Computed values

At the Meep, on r2SCAN level, FeSc6Te2 (#189) shows a wire-grid extinction ratio (ER) at λ = 365 nm of 22.1 dB and a wire-grid transmission for the passed polarisation at 365 nm of 65 %.
According to Meep, on r2SCAN, SrZn2Sb2 (P-3m1) (gap: HSE06, wavelength: 365, period: 100, width: 30, height: 200) has a wire-grid extinction ratio (ER) at λ = 365 nm of 57.7 dB and a wire-grid transmission for the passed polarisation at 365 nm of 54 %.